Computed values

With r2SCAN+U, we obtain for Ni7(TeO3)6Cl2 (R-3, No. 148) a net magnetic moment per f.u. of 0.00 μ_B.
With DFT-LDA, we obtain for Y2MnZrS6 (R3, No. 146) (remark: another spin order may be lower) a net magnetic moment per f.u. of 5.0 μ_B.